| compound | space group | theory | strongest infrared line [cm-1] | strongest infrared line's intensity [km/mol] | total infrared intensity [km/mol] | highest polar longitudinal frequency [cm-1] |
|---|---|---|---|---|---|---|
| KCa4(BO3)3 | Ama2 | r2SCAN meta-GGA | 1275 | 2677 | 12023 | 1376 |
| CdZnO2 | P-4m2 | r2SCAN meta-GGA | 352 | 1409 | 2225 | 500 |
| MnFeTi2O6 | P1 | PBEsol+U | 518 | 1828 | 12335 | 739 |
| LiSr3TaO6 | R-3c | r2SCAN meta-GGA | 550 | 1802 | 9229 | 677 |
| YbClF | P4/nmm | r2SCAN meta-GGA | 226 | 185 | 513 | 381 |
| Cu2Al2Te3S | C2 | r²SCAN+rVV10 and r²SCAN | 392 | 676 | 2042 | 420 |
| SrAg2O2 | I41/amd | r2SCAN meta-GGA | 513 | 771 | 2116 | 596 |
| Ba2BiInS5 | Cmc21 | r²SCAN+rVV10 and r²SCAN | 109 | 789 | 3960 | 347 |
| SrSi(PO4)2 | C2/m | r2SCAN meta-GGA | 991 | 1845 | 9657 | 1268 |